DFT results

Compound & Functional & Remark & Result \\
\hline
monoclinic LaNbO₄(221̄) deposited on orthorhombic YCuS₂(001) & r2SCAN+rVV10 with HSE06 band edges & - & E_v(LaNbO₄) - E_v(YCuS₂) -1.88 eV; E_c(LaNbO₄) - E_c(YCuS₂) 0.73 eV \\
cubic LiCl(100) deposited on tetragonal CaWO₄(001) & r2SCAN+rVV10 with HSE06 band edges & - & E_v(LiCl) - E_v(CaWO₄) 0.600 eV; E_c(LiCl) - E_c(CaWO₄) 2.91 eV \\
cubic GaSb(100) deposited on cubic CdSe(100), coincidence cell 3 & HSE06 & - & E_v(GaSb) - E_v(CdSe) 1.22 eV \\
Pnma PbBr2(100) on Fd-3m Si(111), fit 2 & r2SCAN+rVV10 with HSE06 band edges & - & E_v(PbBr₂) - E_v(Si) -2.25 eV; E_c(PbBr₂) - E_c(Si) 0.148 eV \\
C2/m Ca3V2O8(100) on P21/c GeS2(001) & r2SCAN+rVV10 with HSE06 band edges & - & E_v(Ca₃V₂O₈) - E_v(GeS₂) -0.87 eV; E_c(Ca₃V₂O₈) - E_c(GeS₂) 0.67 eV \\
cubic AlP(110) deposited on orthorhombic RuAs₂(001), coincidence cell 3 & r2SCAN+rVV10 with HSE06 band edges & - & E_v(AlP) - E_v(RuAs₂) -0.547 eV; E_c(AlP) - E_c(RuAs₂) 0.720 eV \\
F-43m GaSb(100) on I-42d ZnSnSb2(100), fit 3 & HSE06 & not checked against measurements & E_v(GaSb) - E_v(ZnSnSb₂) -0.12 eV; E_c(GaSb) - E_c(ZnSnSb₂) 0.17 eV \\
TiO₂(101) [I4₁/amd] deposited on monoclinic GdTaO₄(010) & r2SCAN+rVV10 with HSE06 band edges & 4f levels left out & E_v(TiO₂) - E_v(GdTaO₄) 0.257 eV; E_c(TiO₂) - E_c(GdTaO₄) -1.75 eV \\